| crystal | symmetry | system | method | remark | result |
|---|---|---|---|---|---|
| Li4Np3VSe8 | R-3m | - | r2SCAN meta-GGA | - | density of states at the Fermi level with spin-orbit coupling 0.20 per eV per atom |
| PbCdTeO$_{6}$ | P$\bar{3}$1c | - | HSE06 hybrid DFT | - | calculated E$_{g}$^dir 2.28 eV; calculated band gap including spin-orbit coupling 2.20 eV; calculated lowest direct energy gap with spin–orbit effects 2.28 eV |
| RuAl2 | Fddd | +2% biaxial strain in the (001) plane | HSE06 hybrid DFT | - | cell volume per atom 14.0 Å³ per atom |
| NaGaO$_{2}$ (sodium metagallate) | Pna2$_{1}$ | p-type carriers | HSE06+SOC | - | peak relaxation-time-normalized power factor at 300 K 12 ×10¹⁰ W/(m K² s); peak relaxation-time-normalized power factor at 600 K 18 ×10¹⁰ W/(m K² s); peak relaxation-time-normalized power factor at 900 K 17 ×10¹⁰ W/(m K² s) |
| MgMnGa$_{4}$Se$_{8}$ | P$\bar{4}$ | - | r2SCAN+rVV10 | - | mean Mg on-site force constant 100 N/m; mean Mn on-site force constant 102 N/m; mean Ga on-site force constant 159 N/m; mean Se on-site force constant 130 N/m |
| rhombohedral lithium metaniobate | R3c | substitutional Ti impurity at the Li site | r2SCAN with HSE06 band edges | further charges may be stable | (+3/+2) defect level above the top of the valence band 3.91 eV; (+3/+2) defect level below the bottom of the conduction band 1.12 eV |
| Y$_{2}$OBr$_{2}$ | C2/m | - | r2SCAN+rVV10 | - | interlayer sliding barrier 1.20 meV/Å^2; energy barrier for interlayer sliding at the more resistant gap if two exist 1.20 meV/Å^2 |
| LaMnSbO$_{6}$ | P312 | - | r2SCAN+U | - | maximum on-site magnetic moment 2.63 μ_B; J$_{s}$ 0.00 T; lowest energy among non-FM spin configurations, referenced to FM -2 meV per magnetic atom |
| (101) L10 PtZn surface | P4/mmm | PtZn termination above PtZn | r2SCAN meta-GGA | - | outward displacement of the outermost Zn atoms relative to the slab centre 0.08 Å; outward displacement of the outermost Pt atoms relative to the slab centre -0.10 Å |
| Ti$_{2}$Mo$_{13}$ | P$\bar{1}$ | - | r2SCAN meta-GGA | - | average partial charge on titanium by Bader partitioning 1.20 e; average partial charge on molybdenum by Bader partitioning -0.18 e |
| La$_{3}$CuGeS$_{7}$ | P6$_{3}$ | substitutional N impurity at the S site, 6c site (0.11, 0.59, 0.73), most favorable growth conditions for this defect | r2SCAN with HSE06 band edges | further charges may be stable | formation energy with the Fermi level at midgap 2.24 eV |
| Li$_{2}$SrVCl$_{6}$ | R3 | - | r2SCAN+U | - | nearest-neighbour Li–Cl distance 2.45 Å; nearest-neighbour V–Cl distance 2.50 Å; nearest-neighbour Sr–Cl distance 2.84 Å |
| ZrClI$_{3}$ | P6$_{3}$mc | - | HSE06+D3 | - | calculated band gap 3.71 eV |
| Ti5O8 | Cmcm | - | r2SCAN+U | - | net magnetization 0.00 μB/atom |
| orthorhombic beryllium silicon nitride | Pna2$_{1}$ | substitutional Re impurity at the Si site, sublattice concentration 1/8 | r2SCAN meta-GGA | doubtful: two programs disagree under PBEsol | ΔE$_{sub}$ 6.75 eV |
| BaS$_{2}$O$_{7}$ (barium disulfate) | P$\bar{1}$ | - | HSE06 hybrid DFT | - | calculated E$_{g}$^dir 7.02 eV; calculated band gap including spin-orbit coupling 7.02 eV |